Simulation summary

| crystal | space group | case | functional | result |
|---|---|---|---|---|
| thorium(IV) nitride | #166 | negative charge carriers (e⁻) | HSE06 with spin–orbit coupling | Seebeck coefficient S at T = 600 K and doping concentration 1e+18 cm⁻³ -701 uV/K; Seebeck coefficient S at T = 600 K and doping concentration 1e+19 cm⁻³ -503 uV/K; Seebeck coefficient S at T = 600 K and doping concentration 1e+20 cm⁻³ -306 uV/K; Seebeck coefficient S at T = 600 K and doping concentration 1e+21 cm⁻³ -125 uV/K |
| NiPSe | #14 | - | DFT (r2SCAN) | V_zz(Se) 15.5 ×10²¹ V/m²; asymmetry parameter of the electric field gradient at Se 0.39 |
| C12H32Br2NiO4S6 | #2 | - | r2SCAN+rVV10 shifted to the HSE06 gap | RI (long-wavelength limit) 1.76; clamped-ion dielectric permittivity ε(∞) 3.10; index of refraction at 589 nm 1.79; long-wavelength birefringence 0.018; Δn at 589 nm 0.017; Abbe's number 39 |
| Nb2TiC3 | #12 | - | DFT (r2SCAN) | absorptive part of the interband relative permittivity at 0.5 eV 42; absorptive part of the interband relative permittivity at 0.75 eV 17; absorptive part of the interband relative permittivity at 1 eV 9.7; absorptive part of the interband relative permittivity at 1.25 eV 7.9; absorptive part of the interband relative permittivity at 1.5 eV 8.2; absorptive part of the interband relative permittivity at 2 eV 9.4 |